When TiTaVO₆ (I4₁md) is calculated with r²SCAN+U (remark: without scattering by spins), the average lattice thermal conductivity of the isotopically pure crystal at 300 K (BTE, r2SCAN+U) is 3.55 W m⁻¹ K⁻¹.